Simulation summary

At the r²SCAN level, Ca2PdB2N2 [Immm] shows a net spin moment of 0.00 Bohr magnetons per atom.